First-principles data

Compound  Symmetry  Method  Result
SrHgPb  P6_3mc, hexagonal  r²SCAN+rVV10  unit cell volume (6 atoms) 178.4 Å³
TiNi5Pt5ZnAl8  I-4, tetragonal  r2SCAN meta-GGA  conventional cell volume (40 atoms) 532.0 Å³; volume per atom 13.30 Å³